Simulation summary

| Formula | Symmetry | Functional | Result |
|---|---|---|---|
| Ru2Nb2CN2 | Imm2, no. 44 | SG4 | atomic volume 11.0 Å3/atom |
| Ce3B2N4 | Immm, no. 71 | DFT (r2SCAN) | magnetic moment per atom 0.00 μB per atom |
| Hg3MgS2Se2 | R-3m, no. 166 | BEEF-vdW | electronic DOS in a window of about ±0.2 eV centered on the Fermi energy 0.413 states/eV per atom |
| AlGaSc | Pnma, no. 62 | DFT (r2SCAN) | scandium 3d density of states at the Fermi energy per eV per scandium atom 1.22; gallium 4s density of states at the Fermi energy per eV per gallium atom 0.025; gallium 4p density of states at the Fermi energy per eV per gallium atom 0.18; aluminum 3p density of states at the Fermi energy per eV per aluminum atom 0.33 |
| In5Cu2Hf4 | P2/m, no. 10 | DFT (r2SCAN) | net μ_spin (SOC) 0.72 μB per formula unit |
| SrCaZnBi2 | Cmc21 | HSE06+SOC | intrinsic thermopower at 300 K with a scattering rate proportional to the density of states -9 uV/K; intrinsic thermopower at 600 K with a scattering rate proportional to the density of states -11 uV/K; intrinsic thermopower at 900 K with a scattering rate proportional to the density of states -9 uV/K |
| Ni3Na3IO8 | R-3m, no. 166 | r²SCAN+U shifted to the HSE06 gap | long-wavelength index of refraction 1.83; high-frequency relative permittivity 3.35; index of refraction n for 589 nm light 1.87; long-wavelength Δn 0.100; optical birefringence at 589 nm 0.116; absorption threshold for vertical transitions at α = 1 μm⁻¹ 3.36 eV |
| Re2Hf3Li | P4/mmm, no. 123 | DFT (r2SCAN) | density 13.56 g/cm3; decomposition energy (negative if stable) 64 meV/atom; cohesive energy per atom 6.14 eV per atom; N(E_F) 0.58 per eV per atom |
| CdLa2BaO5 | I4/mcm, no. 140 | DFT (r2SCAN) | mean Bader basin volume V_Bader of Ba 24.2 Å3; mean Bader basin volume V_Bader of La 17.8 Å3; mean Bader basin volume V_Bader of Cd 16.0 Å3; mean Bader basin volume V_Bader of O 14.4 Å3 |
| AuNbTaHf | I4/mmm, no. 139 | DFT (PBEsol) | atomic volume 18.1 Å3/atom |
| PdNi2Se4 | Fd-3m, no. 227 | DFT (r2SCAN) | asymmetry parameter of the electric field gradient at Se 0.00 |
| InZnYSe3 | Cmcm, no. 63 | r²SCAN+rVV10 | formation energy relative to the convex hull 60 meV/atom; cohesive energy per atom 4.04 eV per atom; density 5.36 g/cm3 |